Calculated properties

Formula, Symmetry, Case, Theory, Result
Rh8GeSb2, Immm, 121Sb Mössbauer parameters, DFT (r2SCAN), Sb IS vs. InSb 1.91 mm/s; e²qQ for Sb 4.52 mm/s; electric field gradient Vzz at Sb -10.3 ×10²¹ V/m²; asymmetry parameter of the electric field gradient at Sb 0.68
MgSbSe2Br, C2/m, 121Sb Mössbauer spectrum, r2SCAN+rVV10, Sb IS vs. InSb -6.10 mm/s; e²qQ for Sb 8.35 mm/s; electric field gradient Vzz at Sb -19.0 ×10²¹ V/m²; asymmetry parameter of the electric field gradient at Sb 0.04
CrSb2S6, C2/m, 121Sb Mössbauer parameters, r2SCAN+rVV10, Sb IS vs. InSb -1.00 mm/s; e²qQ for Sb 1.26 mm/s; electric field gradient Vzz at Sb -2.87 ×10²¹ V/m²; asymmetry parameter of the electric field gradient at Sb 0.79
Ti3SbN, C2/m, 121Sb Mössbauer parameters, DFT (r2SCAN), Sb IS vs. InSb 1.02 mm/s; e²qQ for Sb -3.67 mm/s; electric field gradient Vzz at Sb 8.36 ×10²¹ V/m²; asymmetry parameter of the electric field gradient at Sb 0.64
Bi5Sb2O12, C2/m, 121Sb Mössbauer parameters, DFT (r2SCAN), Sb IS vs. InSb 4.39 mm/s; e²qQ for Sb -4.00 mm/s; electric field gradient Vzz at Sb 9.13 ×10²¹ V/m²; asymmetry parameter of the electric field gradient at Sb 0.76
La8Ge5Sb, I-4, 121Sb Mössbauer parameters, DFT (r2SCAN), Sb IS vs. InSb 1.18 mm/s; e²qQ for Sb -2.78 mm/s; electric field gradient Vzz at Sb 6.33 ×10²¹ V/m²; asymmetry parameter of the electric field gradient at Sb 0.00
VSbO4, Pnna, 121Sb Mössbauer spectrum, DFT (r2SCAN), Sb IS vs. InSb -5.25 mm/s; e²qQ for Sb 14.15 mm/s; electric field gradient Vzz at Sb -32.3 ×10²¹ V/m²; asymmetry parameter of the electric field gradient at Sb 0.30
LaRu4Sb12, Im-3, 121Sb Mössbauer spectrum, DFT (r2SCAN), Sb IS vs. InSb -0.26 mm/s; e²qQ for Sb 8.44 mm/s; electric field gradient Vzz at Sb -19.3 ×10²¹ V/m²; asymmetry parameter of the electric field gradient at Sb 0.39
CoZnSb, F-43m, 121Sb Mössbauer parameters, DFT (r2SCAN), Sb IS vs. InSb 1.77 mm/s; e²qQ for Sb 0.00 mm/s
CaMn2SbO4, C2/c, 121Sb Mössbauer spectrum, DFT (r2SCAN), Sb IS vs. InSb -6.79 mm/s; e²qQ for Sb 19.63 mm/s; electric field gradient Vzz at Sb -44.8 ×10²¹ V/m²; asymmetry parameter of the electric field gradient at Sb 0.08
Y3SbS, Cmcm, 121Sb Mössbauer spectrum, r2SCAN+rVV10, Sb IS vs. InSb 1.75 mm/s; e²qQ for Sb 4.51 mm/s; electric field gradient Vzz at Sb -10.3 ×10²¹ V/m²
cubic Pb2Sb2O7, -, 121Sb Mössbauer parameters, DFT (r2SCAN), Sb IS vs. InSb 6.92 mm/s; e²qQ for Sb 1.70 mm/s; electric field gradient Vzz at Sb -3.89 ×10²¹ V/m²; asymmetry parameter of the electric field gradient at Sb 0.00
GdZrSb, I4/mmm, 121Sb Mössbauer spectrum, r2SCAN+rVV10, Sb IS vs. InSb 2.06 mm/s; e²qQ for Sb -0.98 mm/s; electric field gradient Vzz at Sb 2.24 ×10²¹ V/m²; asymmetry parameter of the electric field gradient at Sb 0.00
Pd4Au3Sb2, C2/m, 121Sb Mössbauer spectrum, DFT (r2SCAN), Sb IS vs. InSb -0.71 mm/s; e²qQ for Sb -5.45 mm/s; electric field gradient Vzz at Sb 12.4 ×10²¹ V/m²; asymmetry parameter of the electric field gradient at Sb 0.01
Na3CeSb2S6, C2/m, 121Sb Mössbauer parameters, DFT (r2SCAN), Sb IS vs. InSb -9.09 mm/s; e²qQ for Sb 0.15 mm/s; electric field gradient Vzz at Sb -0.35 ×10²¹ V/m²; asymmetry parameter of the electric field gradient at Sb 0.34
Sn2SbTe, I4_1/amd, 121Sb Mössbauer parameters, r2SCAN+rVV10, Sb IS vs. InSb -0.97 mm/s; e²qQ for Sb 4.18 mm/s; electric field gradient Vzz at Sb -9.54 ×10²¹ V/m²; asymmetry parameter of the electric field gradient at Sb 0.00